Computed values

La₄O₄Se₃ (Amm2, No. 38) was studied in r²SCAN+rVV10, harmonic, at constant volume, where its r²SCAN-calculated harmonic lattice heat capacity Cv at 298 K equals 245 J/(mol K).
Within PBEsol+DMFT, VSn (P6/mmm) is found to have a Sommerfeld coefficient γ of 7.540 mJ/(mol K²).
Within r²SCAN+rVV10, 2H-tantalum diselenide (TaSe2) (P6₃/mmc, No. 194) is found to have a vibrational entropy at 50 K of 11.1 J/(mol K), a vibrational entropy at 200 K of 75.3 J/(mol K), a vibrational entropy at 298 K of 102.6 J/(mol K), a vibrational entropy at 600 K of 153.3 J/(mol K) and a vibrational entropy at 1000 K of 191.4 J/(mol K).
L-LiTa₃O₈ was studied in r²SCAN, where its isochoric heat capacity CV at T = 50 K equals 32 J/(mol K), its isochoric heat capacity CV at T = 100 K equals 89 J/(mol K), its isochoric heat capacity CV at T = 200 K equals 175 J/(mol K), its isochoric heat capacity CV at T = 298 K equals 223 J/(mol K), its isochoric heat capacity CV at T = 600 K equals 275 J/(mol K) and its isochoric heat capacity CV at T = 1000 K equals 289 J/(mol K).
Within PBEsol+DMFT, vanadium disulfide (VS2) (P6₃mc, No. 186) is found to have a Sommerfeld coefficient γ of 7.980 mJ/(mol K²).
Within r²SCAN, CaSbF₅ (P2₁/c, No. 14) is found to have a vibrational entropy at 50 K of 20.3 J/(mol K), a vibrational entropy at 100 K of 60.2 J/(mol K), a vibrational entropy at 200 K of 135.8 J/(mol K), a vibrational entropy at 298 K of 193.2 J/(mol K), a vibrational entropy at 600 K of 306.6 J/(mol K) and a vibrational entropy at 1000 K of 393.4 J/(mol K).
PaRu₂Au (P4/mmm, No. 123) was studied in r²SCAN, where its energy above the ground-state hull equals 0.0 meV/atom, its crystal binding energy relative to isolated atoms equals 6.06 eV per atom, its DOS at the Fermi level equals 0.73 per eV per atom, its unrenormalized Sommerfeld coefficient γ0 equals 6.92 mJ/(mol K²), its volumetric mass density equals 15.27 g/cm3 and its DFT+SOC formation energy equals -0.504 eV per atom.
RuIrCuZn (F4̄3m, No. 216) was studied in PBEsol+DMFT, where its Sommerfeld coefficient γ equals 8.712 mJ/(mol K²).
Within r²SCAN, harmonic, WGaB (Cmcm, No. 63) is found to have an ω_upper/ω_lower of the lowest phonon gap (r2SCAN, 1 if none) of 1.52, a ZPVE (r²SCAN) of 56.2 meV/atom and a vib. entropy (298 K, r2SCAN) of 69.9 J/(mol K).
gallium bismuthide (GaBi) (P4/nmm, No. 129) was studied in r²SCAN+rVV10, where its energy above the ground-state hull equals 133 meV/atom, its crystal binding energy relative to isolated atoms equals 2.66 eV per atom, its DOS at the Fermi level equals 0.48 per eV per atom, its unrenormalized Sommerfeld coefficient γ0 equals 2.24 mJ/(mol K²), its volumetric mass density equals 8.88 g/cm3 and its DFT+SOC formation energy equals 0.142 eV per atom.
Within PBEsol+DMFT, HfZr₂Pd₄Ge₂Si₂ (Immm, No. 71) is found to have a Sommerfeld coefficient γ of 6.39 mJ/(mol K²).
Within r²SCAN, harmonic, Li4Al2Ti5Nb4O25 (P1) is found to have an ω_upper/ω_lower of the lowest phonon gap (r2SCAN, 1 if none) of 1, a ZPVE (r²SCAN) of 75.8 meV/atom and a vib. entropy (298 K, r2SCAN) of 644 J/(mol K).
ordered CoSn₀.₂₅Si₁.₇₅ (P4̄3m, No. 215) was studied in r²SCAN, where its average linear CTE at 300 K equals 8.904 10⁻⁶/K, its Gruneisen gamma at 300 K equals 1.792, its Cp at 300 K equals 66.45 J/(mol K) and its S at 298.15 K equals 67.83 J/(mol K).
Within r²SCAN+rVV10, amorphous 71.9SnO₂-24SiO₂-4.2In₂O₃ (mol%) (remark: a learned potential made the glass) is found to have a S_vib(300 K) of 2.26 k_B per atom and a zero-point energy of 76.3 meV/atom.
Within PBEsol+DMFT, MgLaNi₂Bi₂ (P3̄m1, No. 164) is found to have a Sommerfeld coefficient γ of 9.456 mJ/(mol K²).
Y₅Fe₂Ni (P3m1, No. 156) (double counting: fixed, bands: pbesol, kelvin: 600) was studied in PBEsol+DMFT at 600 K with a fixed double counting, where its magnetic-ion character at the poorer band edge in DMFT, set to 0 if gapless or if a wide band determines the gap equals 0.00 % and its electronic heat capacity coefficient by DMFT equals 48 mJ/(mol K²).
Within r²SCAN, SmIr₂P₂ (P4/nmm, No. 129) (remark: 4f levels left out) is found to have an energy above the ground-state hull of 0.0 meV/atom, a DOS at the Fermi level of 0.31 per eV per atom, an unrenormalized Sommerfeld coefficient γ0 of 3.65 mJ/(mol K²), a volumetric mass density of 12.13 g/cm3 and a DFT+SOC formation energy of -1.112 eV per atom.
Zr₂TiN (Immm, No. 71) was studied in PBEsol+DMFT, where its Sommerfeld coefficient γ equals 8.008 mJ/(mol K²).
Within r²SCAN, CaTa₆C₃S₆ (C2/m, No. 12) is found to have an energy above the ground-state hull of 0.0 meV/atom, a crystal binding energy relative to isolated atoms of 6.88 eV per atom, a DOS at the Fermi level of 0.23 per eV per atom, an unrenormalized Sommerfeld coefficient γ0 of 8.5 mJ/(mol K²), a volumetric mass density of 8.20 g/cm3 and a DFT+SOC formation energy of -1.226 eV per atom.
Within r²SCAN, ZrRuAl₂ (F4̄3m, No. 216) is found to have a lowest Γ-point phonon frequency excluding acoustic modes (imaginary reported as negative) of 165.8 cm⁻¹, an average linear CTE at 300 K of 9.489 10⁻⁶/K, a Gruneisen gamma at 300 K of 1.945, a Cp at 300 K of 91.08 J/(mol K) and a S at 298.15 K of 107.92 J/(mol K).
Mg2AgAu (Fm-3m) was studied in r²SCAN, where its energy above the ground-state hull equals 0.0 meV/atom, its crystal binding energy relative to isolated atoms equals 2.86 eV per atom, its DOS at the Fermi level equals 0.26 per eV per atom, its unrenormalized Sommerfeld coefficient γ0 equals 2.44 mJ/(mol K²), its volumetric mass density equals 8.31 g/cm3 and its DFT+SOC formation energy equals -0.441 eV per atom.
Co4AuSn5 (P4/mmm) (on the lattice of Co4AuGa5) was studied in PBEsol+DMFT, where its Sommerfeld coefficient γ equals 15.37 mJ/(mol K²).
Within r²SCAN+rVV10, amorphous Ta74Zr21Si5 oxide (remark: a learned potential made the glass) is found to have a S_vib(300 K) of 2.39 k_B per atom and a zero-point energy of 72.7 meV/atom.
FeCo5Zn2B2 (P4/mbm) was studied in r²SCAN, where its energy above the ground-state hull equals 141 meV/atom, its crystal binding energy relative to isolated atoms equals 4.40 eV per atom, its DOS at the Fermi level equals 0.45 per eV per atom, its unrenormalized Sommerfeld coefficient γ0 equals 10.5 mJ/(mol K²) and its volumetric mass density equals 8.19 g/cm3.
Within r²SCAN, strontium scandate (SrSc2O4) (Pnma, No. 62) is found to have a vibrational entropy at 50 K of 4.9 J/(mol K), a vibrational entropy at 100 K of 24.5 J/(mol K), a vibrational entropy at 200 K of 79.8 J/(mol K), a vibrational entropy at 298 K of 130.2 J/(mol K), a vibrational entropy at 600 K of 238.0 J/(mol K) and a vibrational entropy at 1000 K of 323.4 J/(mol K).
Rh₈AuB₅ (C2/m, No. 12) was studied in r²SCAN, where its energy above the ground-state hull equals 62 meV/atom, its crystal binding energy relative to isolated atoms equals 5.84 eV per atom, its DOS at the Fermi level equals 0.45 per eV per atom, its unrenormalized Sommerfeld coefficient γ0 equals 14.7 mJ/(mol K²), its volumetric mass density equals 10.76 g/cm3 and its DFT+SOC formation energy equals -0.273 eV per atom.
Hf₆InN (R3̄, No. 148) was studied in r²SCAN, where its energy above the ground-state hull equals 67 meV/atom, its crystal binding energy relative to isolated atoms equals 6.22 eV per atom, its DOS at the Fermi level equals 0.74 per eV per atom, its unrenormalized Sommerfeld coefficient γ0 equals 14.00 mJ/(mol K²), its volumetric mass density equals 12.68 g/cm3 and its DFT+SOC formation energy equals -0.553 eV per atom.
Within r²SCAN, Pd2CuAu (P4/mmm) is found to have an energy above the ground-state hull of 12 meV/atom, a crystal binding energy relative to isolated atoms of 3.98 eV per atom, a DOS at the Fermi level of 0.49 per eV per atom, an unrenormalized Sommerfeld coefficient γ0 of 4.60 mJ/(mol K²), a volumetric mass density of 13.36 g/cm3 and a DFT+SOC formation energy of -0.110 eV per atom.
Y₃Pt₃Al₈ (C2/m, No. 12) was studied in r²SCAN, where its energy above the ground-state hull equals 64 meV/atom, its crystal binding energy relative to isolated atoms equals 5.07 eV per atom, its DOS at the Fermi level equals 0.31 per eV per atom, its unrenormalized Sommerfeld coefficient γ0 equals 10.2 mJ/(mol K²), its volumetric mass density equals 6.95 g/cm3 and its DFT+SOC formation energy equals -0.914 eV per atom.
amorphous Fe₅₂P₂₂Co₁₈B₈ was studied in r²SCAN (remark: a learned potential made the glass), where its S_vib(300 K) equals 3.20 k_B per atom and its zero-point energy equals 44.9 meV/atom.
Within r²SCAN+DMFT at 600 K with a fixed double counting, TiTaMo (I4mm, No. 107) (double counting: fixed, bands: r2scan, kelvin: 600) is found to have a magnetic-ion character at the poorer band edge in DMFT, set to 0 if gapless or if a wide band determines the gap of 0.00 % and an electronic heat capacity coefficient by DMFT of 10.14 mJ/(mol K²).
Within r²SCAN, CaZn (Cmcm) is found to have an energy above the ground-state hull of 0.0 meV/atom, a crystal binding energy relative to isolated atoms of 2.03 eV per atom, a DOS at the Fermi level of 0.75 per eV per atom, an unrenormalized Sommerfeld coefficient γ0 of 3.54 mJ/(mol K²) and a volumetric mass density of 3.35 g/cm3. In experiments on it, the density is 3.23 g/cm³ (CrB type, X-ray density, X-ray diffraction).